According to r²SCAN, Ba2ZnS3 [Pnma] has a unit cell volume (24 atoms) of 645.6 Å³.
According to CHGNet 0.3.0 (machine-learned potential), UVC2 [Pnma] has a unit cell volume of 191.2 Å³ and a number of formula units Z of 4.
At the LDA level, Y2ZnAl6 [C2/m] shows a unit cell volume of 328.3 Å³, a number of formula units Z of 2 and a volume per atom of 18.24 Å³.
According to r²SCAN, Mn2Pd5Al [Pbam] has a unit cell volume (Z = 2) of 234.6 Å³.
At the PET-OMat-S (machine-learned potential) level, YRhBi2 [C2/m] shows a unit cell volume of 405.4 Å³, a number of formula units Z of 4 and a volume per atom of 25.34 Å³.
At the MACE-MPA-0 (machine-learned potential) level, Ti3Cr3Si2 [R32] shows a unit cell volume (hexagonal axes, Z = 3) of 315.3 Å³.
According to r2SCAN+rVV10, LaPd2Ge [Pnma] has a unit cell volume (16 atoms) of 313.6 Å³.
At the MACE-MPA-0 (machine-learned potential) level, InAl2N3 [Cm] shows a unit cell volume (Z = 4) of 292.5 Å³.
At the r²SCAN level, Mg3RhAg2 [P4/mmm] shows a unit cell volume of 101.1 Å³ and a number of atoms in the cell of 6.
According to HSE06, ordered Mo0.5W0.5Rh2Cu [Cmmm] has a unit cell volume of 215.9 Å³ and a number of atoms in the cell of 16.
At the r²SCAN level, ScNi2Pd [P4/mmm] shows a unit cell volume (Z = 1) of 54.16 Å³.
According to r²SCAN, Zr36GaGe17N18 [P-6m2] has a unit cell volume of 1143 Å³ and a number of formula units Z of 1.
At the HSE06+D3 level, TeAsBr [C2/m] shows a unit cell volume of 345.5 Å³, a number of atoms in the cell of 12 and a volume per atom of 28.79 Å³.
According to GGA-PBEsol, Ga2SbSe4 [I4/m] has a unit cell volume of 349.7 Å³ and a number of atoms in the cell of 14.
At the r²SCAN level, CaGa2SiAs4 [I-42m] shows a unit cell volume (Z = 2) of 397.0 Å³ and a volume per atom of 24.81 Å³.
At the GGA-PBEsol level, ZrCuSi2 [P4/nmm] shows a unit cell volume (Z = 2) of 120.9 Å³.
At the r²SCAN level, Ca2PdZn3 [R-3m] shows a unit cell volume (hexagonal axes, 18 atoms) of 344.4 Å³.
At the PBE+D3(BJ) level, α-caesium chloride [Pm-3m] shows a unit cell volume of 70.49 Å³ and a number of atoms in the cell of 2.
At the r2SCAN+rVV10 level, Zn2GaGeSiAs5 [C2221] shows a unit cell volume of 875.6 Å³, a number of formula units Z of 4 and a volume per atom of 21.89 Å³.
According to r²SCAN, GeSiO4 [I-4] has a unit cell volume of 184.0 Å³ and a number of formula units Z of 2.
At the r²SCAN level, Pd7AgAs2 [I4/mmm] shows a unit cell volume of 324.2 Å³ and a number of formula units Z of 2.
According to r²SCAN, CrCo4Al3 [P4/mmm] has a unit cell volume of 91.14 Å³ and a number of formula units Z of 1.
According to r²SCAN, Sr2Pt3AuIn4 [P-4m2] has a unit cell volume of 239.0 Å³, a number of formula units Z of 1 and a volume per atom of 23.90 Å³.
According to GGA-PBEsol, Au3Bi5Sb [P31m] has a unit cell volume (9 atoms) of 234.5 Å³.